Computed values

With r2SCAN+rVV10, we obtain for Sr$_4$SiAs$_4$ [No. 218] a magnetic moment of 0.00 μB per formula unit.
With LDA (VWN), we obtain for Ce$_2$Zn$_{17}$ [No. 166] (remark: other calculations of this phase find no net moment) a total spin moment per formula unit of 1.32 μB.
With r2SCAN+rVV10, we obtain for K$_2$PaS$_3$ [No. 12] a magnetic moment of 0.00 μB per formula unit.
With DFT-r2SCAN, we obtain for YZn$_2$ [No. 74] a total magnetic moment of 0.00 μB per formula unit.
With rev-vdW-DF2, we obtain for ZnInAsTe [No. 160] a net magnetic moment of 0.00 μB per formula unit.
Calculations on SrCeV2O8 [P21/c] with r2SCAN+U yield a magnetic moment of 0.00 μB per formula unit.
Calculations on MgMnF$_4$ [No. 30] with r2SCAN+U+rVV10 yield a total spin moment per formula unit of 0.00 μB.
With r2SCAN+rVV10, we obtain for BaLa$_3$Se$_4$ [No. 194] a net magnetic moment of 0.00 μB per formula unit.
Calculations on Pt$_7$Ni$_2$ [No. 162] with optB86b-vdW (remark: other calculations of this phase find no net moment) yield a magnetic moment of 3.25 μB per formula unit.
Calculations on GdCrS3 [Cmcm] with DFT-PBE yield a total magnetic moment of 4.0 μB per formula unit.
With DFT-r2SCAN, we obtain for MnCo$_2$Ir [No. 123] a total magnetization of 8.67 μB per formula unit.
Calculations on CrB$_2$O$_4$ [No. 14] with DFT-r2SCAN yield a magnetic moment of 0.00 μB/formula unit.
With r2SCAN+rVV10, we obtain for AgBiOS [No. 54] a net magnetic moment of 0.00 μB/formula unit.
Calculations on BaMn$_2$H$_6$ [No. 191] with DFT-r2SCAN yield a magnetic moment of 0.00 μB per formula unit.
With DFT-r2SCAN, we obtain for Ti2WSi6 [C222] a net moment of 0.00 μB/formula unit.
With DFT-r2SCAN, we obtain for In$_3$B$_4$ [No. 166] a magnetic moment of 0.00 μB per formula unit.
With DFT-r2SCAN, we obtain for VFe$_2$Pd$_4$Pt$_2$ [No. 12] (remark: doubtful; another spin order may be lower) a net magnetic moment of 5.93 μB per formula unit.
With DFT-r2SCAN, we obtain for Mg2Zn(CN2)3 [R-3c] a total magnetic moment of 0.00 μB/formula unit.
Calculations on Sr5La6Nb4O24 [I41/a] with DFT-HSE06 yield a net moment per formula unit of 0.00 μB.
With r2SCANh, we obtain for cobalt monosulfide [No. 216] a net magnetic moment of 0.00 μB per formula unit.
With DFT-r2SCAN, we obtain for Y$_3$CoSn [No. 11] a total spin moment of 2.0 μB per formula unit.
With r2SCAN+D4, we obtain for As$_2$Te$_2$Se [No. 166] a magnetic moment per formula unit of 0.00 μB.
Calculations on Ca2NiMoO6 [Fm-3m] with DFT-PBEsol (remark: another spin order may be lower) yield a total magnetic moment of 2.0 μB/formula unit.
With DFT (LDA), we obtain for CeAu2Si2 [I4/mmm] (remark: other calculations of this phase find no net moment) a magnetic moment of 0.58 μB/formula unit.